First-principles data

ErPtIn (P-62m) was studied in DFT (r2SCAN), where its cell volume V equals 190.5 Å³ and its number of formula units Z equals 3.
Tl3Ga3Se4Te2 (Cm) was studied in PET-OMAD-S+D3(BJ) (machine-learned potential), where its cell volume V equals 659.0 Å³ and its number of formula units Z equals 2.
Within DFT (r2SCAN), RbFeBr₃ (I4/mcm, tetragonal) is found to have a cell volume V of 580.0 Å³, a number of atoms in the cell of 20 and a volume per atom of 29.00 Å³.
Pt7Pd (Fm-3m) was studied in DFT (r2SCAN), where its cell volume V equals 487.0 Å³, its number of formula units Z equals 4 and its volume per atom equals 15.22 Å³.
Within DFT (r2SCAN), laitakarite (Bi₄Se₃) is found to have a cell volume V (hexagonal axes) of 666.3 Å³ and a number of formula units Z of 3.
Zr2V3N5 (R-3m) was studied in PET-OMat-S (machine-learned potential), where its cell volume V (hexagonal axes, 30 atoms) equals 303.0 Å³.
Zr2VMo3N6 (P312) was studied in optB86b-vdW, where its cell volume V equals 125.7 Å³, its number of atoms in the cell equals 12 and its volume per atom equals 10.47 Å³.
ZnSnPSb (I2₁2₁2₁, orthorhombic) was studied in DFT (PBEsol), where its cell volume V (Z = 4) equals 421.9 Å³.
Within DFT (r2SCAN), MgTaCoOs (F-43m) is found to have a cell volume V of 233.0 Å³ and a number of atoms in the cell of 16.
Mg₂Zr₂Zn (I4/mmm, tetragonal) was studied in r2SCAN+D3(BJ), where its cell volume V equals 201.3 Å³ and its number of formula units Z equals 2.
Within DFT (PBEsol), Na₂CdSnS₄ (I4̄, tetragonal) is found to have a cell volume V of 421.0 Å³, a number of formula units Z of 2 and a volume per atom of 26.31 Å³.
Within PET-OMat-S (machine-learned potential), Ga₂NAs (P3m1, trigonal) is found to have a cell volume V of 69.34 Å³, a number of atoms in the cell of 4 and a volume per atom of 17.34 Å³.